PdNiNa2F8 (Cmmm) by r2SCAN+U => volume of the unit cell 314.9 Å³, number of atoms in the cell 24
SnZnO3 (Ibam) by rigid-ion Morse (force field) (remark: doubtful: it relaxed to a cell whose proportions differ from the given one's by over 8%) => unit cell volume (40 atoms) 723.5 Å³
NbZr5C2As2 (Amm2) by DFT (r2SCAN) => unit cell volume (20 atoms) 337.1 Å³, volume per atom 16.85 Å³
BaK2Si4 (Ima2) by r2SCAN+D4 => unit cell volume (Z = 8) 1693 Å³
Na2Hf2CBi2 (I4/mmm) by DFT-LDA => cell volume 314.7 Å³, number of atoms in the cell 14, volume per atom 22.48 Å³
CoCu4Ru3 (Amm2) by DFT (PBEsol) (remark: doubtful: it relaxed to a cell whose proportions differ from the given one's by over 8%) => unit-cell volume 193.7 Å³, number of atoms in the cell 16
InO (I4/mmm) by PBEsol+D3(BJ)-ATM => volume of the unit cell (Z = 4) 142.7 Å³, volume per atom 17.84 Å³
ilmenite-type SnMnO3 by rigid-ion Morse (force field) => unit cell volume (hexagonal axes) 364.8 Å³, number of formula units Z 6